Calculated properties

CaCoB14 (space group Imma, No. 74) | r2SCAN | electron mass (along b) 0.36 m_e | electron mass (along c) 0.62 m_e | electron mass (along a) 2.0 m_e
NpBr4 (space group P2/c) | r²SCAN+rVV10 | electron mass (at 9° from c) 3.6 m_e | electron mass (along b) 9.6 m_e | electron mass (at 9° from the normal to the bc plane) 26 m_e
RbAcW2O8 (space group C2/m, No. 12) | r2SCAN | electron mass (normal to the ab plane) 5.9 m_e | electron mass (along a) 10 m_e | electron mass (along b) 11 m_e
Rb2NpI4Cl2 (space group C2/m, No. 12) | r²SCAN+rVV10 | electron mass (along a) 8.5 m_e | electron mass (along b) 17 m_e
LiPdF3 (space group Immm, No. 71) | r2SCAN | electron mass (along b) 1.2 m_e | electron mass (along c) 1.6 m_e | electron mass (along a) 9.9 m_e
LiTlSe2 (space group I-42d, No. 122) | r²SCAN+rVV10 | electron mass (in the ab plane) 0.22 m_e | electron mass (along c) 0.27 m_e
clinokurchatovite CaMgB2O5 | r2SCAN | electron mass (along b) 0.48 m_e | electron mass (at 5° from c) 0.51 m_e | electron mass (at 5° from the normal to the bc plane) 0.61 m_e
Rb2MgThTe4 (space group P2/m, No. 10) | r²SCAN+rVV10 | electron mass (along b) 0.43 m_e | electron mass (along [101]) 0.65 m_e | electron mass (at 8° from [10−1]) 9.9 m_e
silicon carbide (space group P42/mnm, No. 136) | r2SCAN | electron mass (in the ab plane) 0.34 m_e | electron mass (along c) 0.45 m_e [measured: SiC (4H, P63mc): electron mass = 0.42 m_e (in the basal plane, 300 K, average perpendicular to c), electron mass = 0.29 m_e (along c, axially averaged analysis, ODCR)]
beta-silver iodide (space group P63mc, No. 186) | r²SCAN+rVV10 | electron mass (in the ab plane) 0.21 m_e | electron mass (along c) 0.20 m_e [measured: AgI (phase not stated): electron mass = 0.53 m_e (weighted average over directions)]
TeSe2 (space group R-3m, No. 166) | r²SCAN+rVV10 | electron mass (in the ab plane) 0.12 m_e | electron mass (along c) 0.42 m_e
stannous phosphate (space group P21/c, No. 14) | r2SCAN | electron mass (at 4° from [10−1]) 0.92 m_e | electron mass (along b) 1.1 m_e | electron mass (at 19° from [101]) 1.3 m_e